Calculated properties

When TaBeP in Pnma is calculated with r2SCAN, the D_calc is 9.80 g/cc, the energy relative to the most stable decomposition products is 236 meV/atom, the cohesive energy of the solid is 5.52 eV per atom and the electronic density of states at the Fermi level N(E_F) is 0.13 per eV per atom. When monoclinic SSeTh in P2₁/m, monoclinic is calculated with r2SCAN, the ΔH_f is -2.05 eV per atom. When cubic intermetallic ZnAl in Fd3̄m, cubic is calculated with PBEsol (remark: doubtful), the density of states N(E) averaged over approximately E_F ± 0.2 eV is 0.351 states/eV per atom. When chalcopyrite-type N₂NaP is calculated with r2SCAN, the ΔH_f is -0.80 eV per atom. We ran r2SCAN on CsCl-type CoZr and found that its D_calc is 7.54 g/cc, its cohesive energy of the solid is 5.53 eV per atom and its electronic density of states at the Fermi level N(E_F) is 0.52 per eV per atom. Experiment gives CoZr (Pm-3m) a density of 7.7 g/cm³. We ran r2SCAN on RhO(OH) in R3m and found that its ΔH_f is -0.97 eV per atom. When tetragonal BeCo₄O₅ (beryllium cobalt oxide) in I4̄m2, tetragonal is calculated with r2SCAN+U, the net spin moment is 0.00 μ_B/atom. We ran r2SCAN+rVV10 on rhombohedral RaTcI₆ (radium technetium iodide) in R3̄m, rhombohedral and found that its D_calc is 5.65 g/cc, its energy relative to the most stable decomposition products is 61 meV/atom and its cohesive energy of the solid is 2.98 eV per atom. When cubic C₃GeSi₄ in P4̄3m, cubic is calculated with PBEsol, the SiC–SiGe mixing energy (F4̄3m endmembers as reference) is 396.9 meV/atom. When Al2AsSb in P-4m2 (-2.4% uniaxial strain along [001]) is calculated with PET-OMat-S (machine-learned potential), the mean atomic volume is 26.5 Å³/atom. When tetragonal HgMg₂SSe₂ in I4̄m2, tetragonal is calculated with PBEsol, the ΔH_f is -0.92 eV per atom. When elpasolite Cs2LiYCl6 in Fm-3m is calculated with r2SCAN, the D_calc is 3.30 g/cc, the energy relative to the most stable decomposition products is -19 meV/atom and the cohesive energy of the solid is 3.95 eV per atom. When Cs2LiYCl6 (Fm-3m) is measured, the density is 3.31 g/cm³.